- GaAs(110)/BaCu₄S₃(011) stack: r²SCAN+rVV10 with HSE06 band edges VBO (GaAs relative to BaCu₄S₃) 0.415 eV, CBO (GaAs relative to BaCu₄S₃) 0.855 eV
- Ga₂Se₃(010)/Au₂O₃(010) stack: r²SCAN+rVV10 with HSE06 band edges VBO (Ga₂Se₃ relative to Au₂O₃) 0.776 eV, CBO (Ga₂Se₃ relative to Au₂O₃) 0.331 eV
- P63/mmc ScAl3C3(0001) on P42/mnm MgF2(110): r²SCAN+rVV10 with HSE06 band edges VBO (ScAl₃C₃ relative to MgF₂) 6.53 eV, CBO (ScAl₃C₃ relative to MgF₂) -2.37 eV
- Pnma GeSe(100) on P63/mmc MoSe2(0001): r²SCAN+rVV10 with HSE06 band edges VBO (GeSe relative to MoSe₂) 0.49 eV, CBO (GeSe relative to MoSe₂) 0.42 eV